Computed values

* Ba8CuAu3 (space group R-3m): r2SCAN+rVV10 energy above hull 38 meV/atom, cohesive energy 3.14 eV/atom, states at Fermi level 0.82 per eV per atom, unenhanced Sommerfeld coefficient 23.2 mJ/(mol K²), density 5.10 g/cm³, formation energy with spin-orbit coupling -0.358 eV/atom
* gamma-GaSe: r2SCAN+rVV10 isochoric heat capacity (50 K) 15.8 J/(mol K), isochoric heat capacity (100 K) 31.8 J/(mol K), isochoric heat capacity (200 K) 43.6 J/(mol K), isochoric heat capacity (298 K) 46.8 J/(mol K), isochoric heat capacity (600 K) 49.2 J/(mol K), isochoric heat capacity (1000 K) 49.6 J/(mol K) [experiment: GaSe (phase not stated): heat capacity 48.6 J/(mol K) (single crystal, 298.15 K, calorimetry)]
* Ag2In2TeS3 (space group C2): r2SCAN+rVV10 vibrational entropy (50 K) 69.6 J/(mol K), vibrational entropy (100 K) 144.0 J/(mol K), vibrational entropy (200 K) 252.0 J/(mol K), vibrational entropy (298 K) 324.8 J/(mol K), vibrational entropy (600 K) 459.2 J/(mol K), vibrational entropy (1000 K) 560.0 J/(mol K)
* Ti5Fe6Al (space group Immm): r²SCAN energy above hull 19 meV/atom, cohesive energy 4.83 eV/atom, states at Fermi level 0.26 per eV per atom, unenhanced Sommerfeld coefficient 7.3 mJ/(mol K²), density 6.70 g/cm³